Simulation summary

monoclinic hafnium oxide, point defect S_O by HSE06 => metastable (4+/5+) defect level above the top of the valence band 0.32 eV, metastable (4+/5+) defect level below the bottom of the conduction band 5.37 eV, metastable (3+/4+) defect level above the top of the valence band 2.04 eV, metastable (3+/4+) defect level below the bottom of the conduction band 3.64 eV, metastable (2+/3+) defect level above the top of the valence band 0.88 eV, metastable (2+/3+) defect level below the bottom of the conduction band 4.80 eV